First-principles data

With revTPSS, we obtain for Mo2PbIn2O8 in #166 an electron band mass of 1.69 m_0. With r2SCAN+rVV10, we obtain for SnB2O3F2 in #157 an electron band mass of 1.10 m_0. With DFT (r2SCAN), we obtain for BeHgZnTe3 in Imm2 an electron band mass of 0.11 m_0. Calculations on SnHgCu2Te2S2 in #5 with HSE06 + SOC yield an electron band mass of 0.10 m_0. With DFT (r2SCAN), we obtain for RbRhS2 in R-3m (remark: doubtful: two programs disagree under PBEsol) an electron band mass of 0.40 m_0. With r2SCAN+rVV10, we obtain for C7H13NO4 in #7 an electron band mass of 5.00 m_0. Calculations on SrNiSb2O6 in R3 with DFT (r2SCAN) yield an electron band mass of 1.89 m_0. With r2SCAN+U, we obtain for Mn2Ca3Si3O12 in #88 an electron band mass of 19.00 m_0. Calculations on Al5P2As2Sb in R3m with DFT (LDA) yield an electron band mass of 0.33 m_0. With DFT (PBEsol), we obtain for In4HgSb4Te in #160 (lattice fixed to that of HgIn4As4Te) (remark: doubtful: the gap is so narrow that the bands may be inverted) an electron band mass of 0.02 m_0. With r2SCAN+rVV10, we obtain for NaVO2(IO3)2·H2O in #4 an electron band mass of 5.00 m_0. With r2SCAN+D3(BJ)-ATM, we obtain for HfSnPtSe6 in Cm (remark: doubtful) an electron band mass of 1.05 m_0.